Calculated properties

## Ge3 Nb1 Si3 Ta2 [C2]
MACE-MPA-0 (machine-learned potential) results
volume of the conventional unit cell: 275.1 Å³
number of atoms in the cell: 18
volume per atom: 15.28 Å³

## Br2 Cl2 I4 K3 Rb1 [P1]
HSE results
cell volume: 505.5 Å³
number of formula units Z: 1